At the r2SCAN+rVV10 level, ordered YSb0.2As0.8 [I4/m] shows a cell volume V of 509.4 Å³, a number of atoms in the cell of 20 and a volume per atom of 25.47 Å³. At the GGA-PBE level, BaAu3 [P63/mmc] shows a cell volume V (8 atoms) of 212.7 Å³ and a volume per atom of 26.59 Å³. According to r²SCAN, NiAuSn [F-43m] has a cell volume V (12 atoms) of 230.8 Å³ and a volume per atom of 19.23 Å³. According to GGA-PBE, NbMnP [Pnma] has a cell volume V (Z = 4) of 159.0 Å³. According to revPBE+D3, zirconium triiodide [Pmmn] has a cell volume V (16 atoms) of 565.9 Å³. At the r²SCAN level, half-Heusler HfPtGe shows a cell volume V of 231.1 Å³ and a number of formula units Z of 4. At the r²SCAN level, PbIrF6 [R-3] shows a cell volume V (hexagonal axes) of 375.0 Å³ and a number of atoms in the cell of 24. According to r2SCAN+rVV10, RbBiS2 [R-3m] has a cell volume V (hexagonal axes) of 340.2 Å³, a number of atoms in the cell of 12 and a volume per atom of 28.35 Å³. According to r²SCAN, In3B2P5 [P4/mmm] has a cell volume V of 173.4 Å³ and a number of formula units Z of 1. At the MACE-MPA-0 (machine-learned potential) level, MnPbTeO6 [P312] (remark: not the ground state) shows a cell volume V of 126.9 Å³ and a number of atoms in the cell of 9. At the PET-OMat-S (machine-learned potential) level, NbMo2 [P-3m1] shows a cell volume V (3 atoms) of 49.57 Å³. At the PET-OMat-S (machine-learned potential) level, L10 iron platinum shows a cell volume V of 26.02 Å³ and a number of atoms in the cell of 2.